First-principles data

GFN1-xTB (tight binding) run on rock-salt PbTe in Fm-3m finished: volume of the conventional unit cell = 240.8 Å³, number of atoms in the cell = 8
r2SCAN run on tetragonal Pd₄Cu in I4/mmm, no. 139 finished: volume of the conventional unit cell = 142.9 Å³, number of formula units Z = 2
PBEsol run on orthorhombic MnFePtNi in Pmmm, no. 47 (remark: not the ground state) finished: volume of the conventional unit cell (4 atoms) = 48.23 Å³, volume per atom = 12.06 Å³
SCAN run on rhombohedral GeSi₃ in R3m, no. 160 finished: volume of the conventional unit cell (hexagonal axes) = 247.6 Å³, number of formula units Z = 3
r2SCAN run on tetragonal Ni₂AlSi₃ in P4̄m2, no. 115 finished: volume of the conventional unit cell (6 atoms) = 79.44 Å³
r2SCAN run on monoclinic Re₅RuN₂ in P2/m, no. 10 finished: volume of the conventional unit cell = 387.2 Å³, number of formula units Z = 4
EAM (force field) run on tetragonal Ta₃Mo in I4/mmm, no. 139 finished: volume of the conventional unit cell (16 atoms) = 276.8 Å³, volume per atom = 17.30 Å³
r2SCAN run on rhombohedral Tl₂SrPbBr₆ in R3, no. 146 finished: volume of the conventional unit cell (hexagonal axes) = 1170 Å³, number of atoms in the cell = 30
HSE03 run on tetragonal Ru₂Al₃ in I4/mmm, no. 139 finished: volume of the conventional unit cell (Z = 2) = 134.4 Å³, volume per atom = 13.44 Å³
r2SCAN+rVV10 run on monoclinic In₄As₂Se₃ in C2, no. 5 finished: volume of the conventional unit cell = 509.8 Å³, number of formula units Z = 2
r2SCAN+rVV10 run on monoclinic Ga₂Sn₂O₃ in P2₁/m, no. 11 finished: volume of the conventional unit cell = 217.8 Å³, number of formula units Z = 2
GFN1-xTB (tight binding) run on trigonal In₃P₂As in P3m1, no. 156 finished: volume of the conventional unit cell = 162.2 Å³, number of atoms in the cell = 6